Simulation summary

compound	symmetry	functional	result
tetragonal AlTh2	I4/mcm, tetragonal	PET-MAD-S 1.6 (machine-learned potential)	unit-cell volume (Z = 4) 339.2 Å³; volume per atom 28.27 Å³
PtSi	C2/m	vdW-DF3-opt2	unit-cell volume (8 atoms) 130.2 Å³
Al2GeI8	C2/m	optB86b-vdW	unit-cell volume (22 atoms) 874.9 Å³; volume per atom 39.77 Å³
tetragonal ClIIn8La6	I4/m, tetragonal	MACE-MPA-0 (machine-learned potential)	unit-cell volume 940.3 Å³; number of formula units Z 2
NaUTiS4	Imma	r2SCAN meta-GGA	unit-cell volume 657.2 Å³; number of formula units Z 4
cubic CdHg3Te4	P-43m, cubic	r2SCAN meta-GGA	unit-cell volume 283.8 Å³; number of formula units Z 1
A-type scandia	-	SevenNet-l3i5+D3(BJ) (machine-learned potential)	unit-cell volume (Z = 1) 55.26 Å³
defect chalcopyrite mercury indium selenide	-	AM05	unit-cell volume (Z = 2) 407.5 Å³; volume per atom 29.11 Å³
rhombohedral PrRbTe2	R-3m, rhombohedral	SevenNet-0 (machine-learned potential)	unit-cell volume (hexagonal axes, Z = 3) 490.3 Å³
orthorhombic Ge2NiSi2Ta	F222, orthorhombic	DFT (PBE)	unit-cell volume 359.5 Å³; number of atoms in the cell 24
monoclinic Hg8S3Se6Te3Zn4	Cm, monoclinic	PET-MAD-S 1.6 (machine-learned potential)	unit-cell volume (Z = 2) 1328 Å³
monoclinic C8FeO8Os	C2/m, monoclinic	r²SCAN+rVV10	unit-cell volume 519.2 Å³; number of atoms in the cell 36; volume per atom 14.42 Å³
C14 MoBe2	P63/mmc	r2SCAN meta-GGA	unit-cell volume (12 atoms) 124.3 Å³
monoclinic ruthenium tetraphosphide	-	r2SCAN meta-GGA	unit-cell volume (Z = 2) 155.0 Å³; volume per atom 15.50 Å³
orthorhombic C3Ti2Zr	Immm, orthorhombic	HSE06 hybrid DFT	unit-cell volume 132.0 Å³; number of formula units Z 2
monoclinic As4Ni2Pd2TiZr2	Pm, monoclinic	PET-OMat-S+D3(BJ) (machine-learned potential)	unit-cell volume (11 atoms) 178.4 Å³